Calculated properties

* Fe4Rh in I4/m: r2SCAN + spin-orbit coupling spin-only saturation magnetization μ₀M_s 2.28 T [experiment: Fe0.8Rh0.2 (alloy): saturation moment per atom = 2.42 μB]
* Co5PdPt2 in I4/mmm: r2SCAN + spin-orbit coupling spin-only saturation magnetization μ₀M_s 1.28 T